Computed values

[r2SCAN] SrLaZnRuO6 (Pc): valence-band separation Ev1 − Ev2 within the VBM spin channel = 0.00 eV
[r2SCAN] Na2MnPuS4 (P2/m): valence-band separation Ev1 − Ev2 within the VBM spin channel = 0.26 eV
[r2SCAN] Li4OsO5 (I4/m): valence-band separation Ev1 − Ev2 within the VBM spin channel = 0.02 eV
[r2SCAN+rVV10] TiAt2 (P-3m1): valence-band separation Ev1 − Ev2 within the VBM spin channel = 0.01 eV
[r2SCAN+U] CoTcO5 (C2/c): valence-band separation Ev1 − Ev2 within the VBM spin channel = 0.38 eV
[r2SCAN] Y6MnSi2S14 (P3): valence-band separation Ev1 − Ev2 within the VBM spin channel = 0.01 eV
[r2SCAN+rVV10] NpIClF (R3m): valence-band separation Ev1 − Ev2 within the VBM spin channel = 0.00 eV, energy offset to the valence-band maximum of the other spin channel = 0.92 eV
[r2SCAN+rVV10] NaBa2CeSe4 (P2/m): valence-band separation Ev1 − Ev2 within the VBM spin channel = 1.05 eV, energy offset to the valence-band maximum of the other spin channel = 1.08 eV
[r2SCAN] CsCuCdF6 (Imma): valence-band separation Ev1 − Ev2 within the VBM spin channel = 0.41 eV
[r2SCAN+U+rVV10] Rb2WSCl5 (I4mm): valence-band separation Ev1 − Ev2 within the VBM spin channel = 0.26 eV
[r2SCAN+U] hübnerite (MnWO4): valence-band separation Ev1 − Ev2 within the VBM spin channel = 0.00 eV
[r2SCAN+U] Fr2CoSiO4 (Cmc21): valence-band separation Ev1 − Ev2 within the VBM spin channel = 0.02 eV
[r2SCAN] Li2CaRhF8 (Cmmm): valence-band separation Ev1 − Ev2 within the VBM spin channel = 0.34 eV
[r2SCAN+rVV10] monoclinic MnSb2S4 (C2/m): valence-band separation Ev1 − Ev2 within the VBM spin channel = 0.09 eV
[r2SCAN+U] R-phase BiFeO3: valence-band separation Ev1 − Ev2 within the VBM spin channel = 0.08 eV
[r2SCAN+U+rVV10] KNaCoBr4 (P21/m): valence-band separation Ev1 − Ev2 within the VBM spin channel = 0.00 eV
[r2SCAN+rVV10] Tl3YU2Te6 (C2/m): valence-band separation Ev1 − Ev2 within the VBM spin channel = 0.00 eV
[r2SCAN+U+rVV10] CsCaCo2Cl8 (P-1): valence-band separation Ev1 − Ev2 within the VBM spin channel = 0.18 eV
[r2SCAN+U] LiSrVF6 (P312): valence-band separation Ev1 − Ev2 within the VBM spin channel = 0.00 eV
[r2SCAN+rVV10] C12H12Br2MnN4O2 (C2/c): valence-band separation Ev1 − Ev2 within the VBM spin channel = 0.00 eV
[r2SCAN] MnPt2O6 (P-31m): valence-band separation Ev1 − Ev2 within the VBM spin channel = 0.00 eV
[r2SCAN+U] PdF2-type NiF2 (Pa-3): valence-band separation Ev1 − Ev2 within the VBM spin channel = 0.13 eV
[r2SCAN] SrCuO2(O2) (P-1): valence-band separation Ev1 − Ev2 within the VBM spin channel = 0.07 eV
[r2SCAN+U+rVV10] CsMn2PdBr8 (P-1): valence-band separation Ev1 − Ev2 within the VBM spin channel = 0.07 eV
[r2SCAN+U] Mg2ScWO6 (P1): valence-band separation Ev1 − Ev2 within the VBM spin channel = 2.31 eV
[r2SCAN+rVV10] TlPuGe2Br8 (P-1): valence-band separation Ev1 − Ev2 within the VBM spin channel = 0.12 eV, energy offset to the valence-band maximum of the other spin channel = 0.56 eV
[r2SCAN+U] Mn4(PO4)3 (P-1): valence-band separation Ev1 − Ev2 within the VBM spin channel = 0.00 eV
[r2SCAN] CaZr2IrO8 (Cmmm): valence-band separation Ev1 − Ev2 within the VBM spin channel = 0.09 eV
[r2SCAN] GdBi2AuO6 (P2/m): valence-band separation Ev1 − Ev2 within the VBM spin channel = 0.49 eV
[r2SCAN] Rb2NaHgF6 (I4/mmm): valence-band separation Ev1 − Ev2 within the VBM spin channel = 0.88 eV, energy offset to the valence-band maximum of the other spin channel = 0.23 eV
[r2SCAN+rVV10] Rb2RuCl5F (I4mm): valence-band separation Ev1 − Ev2 within the VBM spin channel = 0.56 eV
[r2SCAN+U] γ-MnO(OH) (P21/c): valence-band separation Ev1 − Ev2 within the VBM spin channel = 0.06 eV